[hybrid DFT (HSE06)] GaAl3As2Sb2 (P3m1): unit cell volume = 208.6 Å³, number of atoms in the cell = 8
[DFT (LDA)] La2TiGaO6 (P4/mmm): unit cell volume (Z = 1) = 114.9 Å³
[MACE-MPA-0 (machine-learned potential)] Cs2NaInI4 (cesium sodium indium iodide) (P2/m): unit cell volume (Z = 1) = 393.8 Å³
[AM05] zinc-blende ZnSe (F-43m): unit cell volume (Z = 4) = 185.2 Å³